Crystal  Space group  Theory  Sulfur electric field gradient (Vzz) [×10²¹ V/m²]  Asymmetry parameter of the electric field gradient at S  Size of the S NMR quadrupolar coupling CQ [MHz]  Highest-frequency S NQR line [MHz]
ordered CuSe0.5S0.5  P-4m2  r2SCAN  1.39  0.00  2.33  1.16